* ScGe (space group Cmcm), (001) surface: r²SCAN+rVV10 WF 3.76 eV
* a-NbTiTaOx (Nb:Ti:Ta = 57:37:6): r²SCAN+rVV10 (remark: a learned potential made the glass; this method failed its lab check; its conductivities tend to be low) vibrational thermal conductivity at 100 K in the Allen–Feldman model 0.442 W/mK, vibrational thermal conductivity at 150 K in the Allen–Feldman model 0.621 W/mK, vibrational thermal conductivity at 200 K in the Allen–Feldman model 0.748 W/mK, vibrational thermal conductivity at 250 K in the Allen–Feldman model 0.839 W/mK, vibrational thermal conductivity at 400 K in the Allen–Feldman model 0.990 W/mK, vibrational thermal conductivity at 500 K in the Allen–Feldman model 1.04 W/mK
* intermetallic Ba5RhAg2 (space group C2/c, No. 15): r2SCAN EFG tensor eigenvalue Vzz for Rh 2.97 ×10²¹ V/m², EFG asymmetry (Rh) 0.56, EFG tensor eigenvalue Vzz for Ag 3.92 ×10²¹ V/m², EFG asymmetry (Ag) 0.63
* Ge1 La1 Mn2 Si1 (space group I4mm, No. 107), alternating spin-up and spin-down (100) planes: mBEEF theoretical E_gap 0.00 eV